Simulation summary

Q: What does HSE06 + SOC give for electron carriers in Sc$_2$SiO$_5$ [I4$_1$/amd, #141]?
A: The S (600 K, doping 1e+18 cm⁻³) is -548 μV K⁻¹, the S (600 K, doping 1e+19 cm⁻³) is -351 μV K⁻¹, the S (600 K, doping 1e+20 cm⁻³) is -167 μV K⁻¹ and the S (600 K, doping 1e+21 cm⁻³) is -48 μV K⁻¹.

Q: What does r²SCAN+rVV10 give for La4Sb2AsTe [P2/m]?
A: The shear elastic modulus is 35.5 GPa, the modulus of elasticity in tension is 89.5 GPa, the ν is 0.26, the mass density is 6.28 g/cc, the bulk modulus is 62.2 GPa and the universal elastic anisotropy index is 1.6.

Task: estimate the r2SCAN meta-GGA result for BeSiAsP [Cc, #9] (at 600 K).
Answer: ω at 50% κ$_{ph}$ accumulation (100 nm grains) 108 cm-1 and ω at 90% κ$_{ph}$ accumulation (100 nm grains) 203 cm-1

Q: What does r2SCAN meta-GGA give for the inner-shell 1s electrons of O atoms in PbZrO$_3$ [Pbam, #55] (reference: IrO2, in space group 136)?
A: The BE relative to the VBM is 527.89 eV, the core-level ΔE$_b$ is -2.11 eV, the initial-state core-level shift is -3.16 eV and the screening contribution to ΔE$_B$ is 1.05 eV.

Q: What does r2SCAN meta-GGA give for Na$_2$LiVO$_4$ [Pmn2$_1$, #31]?
A: The number of electrons in occupied 3d states per V atom is 3.0, the occupied V 3d band center relative to the valence band maximum is -2.60 eV, the number of electrons in occupied 2p states per O atom is 5.0 and the occupied O 2p band center relative to the valence band maximum is -1.48 eV.

Task: estimate the CHGNet 0.3.0 (machine-learned potential) result for ErAuCu4 [F-43m].
Answer: volume 14.9 Å³ per atom

Q: What does r2SCAN meta-GGA give for CaSiN2 [Pbca] (at 600 K)?
A: The lattice thermal conductivity (k$_L$) is 2.3 W/mK, the isotopically pure lattice thermal conductivity is 2.3 W/mK, the κ$_{lat}$ (grain size 100 nm) is 2.1 W/mK, the thermal diffusivity α (lattice only) is 0.77 mm²/s, the isochoric heat capacity Cv is 3.02 MJ/(m³ K) and the anharmonic phonon line width in % of frequency (heat-capacity-weighted average) is 5.9.

Task: estimate the r²SCAN + SOC result for YFe$_2$Al$_2$B [P4/mmm, #123].
Answer: μ$_{orb}$ of Fe (spins ∥ [1 $\bar{1}$ 0]) 0.047 Bohr magnetons

Task: estimate the r2SCAN meta-GGA result for CdBeS$_2$ [I$\bar{4}$2d, #122] (at 600 K).
Answer: third- to second-order force ratio F$_3$/F$_2$ in percent at classical thermal displacements 27, % of heat-carrying phonon scattering from 4ph processes 15 and coherence contribution to lattice thermal conductivity in percent 5

Task: estimate the r²SCAN+U result for LiTl2V3F12 [R-3m].
Answer: energy above the hull (EAH) 23 meV per atom, mass density 4.84 g/cc and formation energy with SOC -2.909 eV atom⁻¹

Task: estimate the r²SCAN with HSE06 band edges result for Mg$_{\mathrm{La}}$ in LaV$_2$O$_6$(IO$_3$) [Pbcm, #57] (in equilibrium with the phases into which the crystal would decompose) (remark: further charges may be stable).
Answer: formation energy (charge +1, Fermi level at VBM) 1.29 eV and formation energy (charge -1, Fermi level at VBM) 3.44 eV

Task: estimate the r2SCAN meta-GGA result for LiLa$_2$HO$_3$ [Immm, #71].
Answer: mean Li on-site force constant 97 N/m, mean La on-site force constant 191 N/m, mean O on-site force constant 114 N/m and mean H on-site force constant 67 N/m